trigonal BaHg3Sr2 [P-3m1, #164] was studied in GGA-PBEsol, where its unit cell volume (6 atoms) equals 189.3 Å³ and its volume per atom equals 31.55 Å³.
tetragonal tantalum diarsenide [I4/mmm, #139] was studied in GGA-PBEsol, where its unit-cell volume (6 atoms) equals 97.77 Å³ and its volume per atom equals 16.30 Å³.
Within HSE, Ta3RhPt2 [P4/mmm] is found to have a cell volume (6 atoms) of 95.13 Å³.
tetragonal PtRhScZn [I-4m2, #119] was studied in r²SCAN, where its unit-cell volume equals 121.5 Å³, its number of atoms in the cell equals 8 and its volume per atom equals 15.18 Å³.
triclinic Ag6SbZn [P-1, #2] was studied in r²SCAN, where its cell volume V (Z = 1) equals 150.3 Å³.
Within PBE+D3(BJ), rhombohedral ordered In0.5Ga0.5O [R3m, #160] is found to have a cell volume (hexagonal axes) of 182.1 Å³ and a number of atoms in the cell of 12.
K3CrO4 [I-42m] was studied in GGA-PBEsol, where its cell volume V (Z = 2) equals 290.5 Å³ and its volume per atom equals 18.16 Å³.
tetragonal HfIn3MgZr [I4/mmm, #139] was studied in OFR2, where its unit cell volume equals 513.0 Å³, its number of formula units Z equals 4 and its volume per atom equals 21.37 Å³.
orthorhombic cadmium tin diarsenide [Pbam, #55] was studied in r²SCAN+rVV10, where its unit cell volume (Z = 8) equals 893.4 Å³.
hexagonal MoN2W [P63/mmc, #194] was studied in GGA-PBEsol, where its volume of the unit cell equals 79.35 Å³, its number of formula units Z equals 2 and its volume per atom equals 9.919 Å³.
Within r²SCAN, chalcopyrite silver thioaluminate [I-42d, #122] is found to have a cell volume (16 atoms) of 339.7 Å³.
Within vdW-DF, tetragonal LaSe2Y [P4/mmm, #123] is found to have a cell volume V of 111.8 Å³ and a number of atoms in the cell of 4.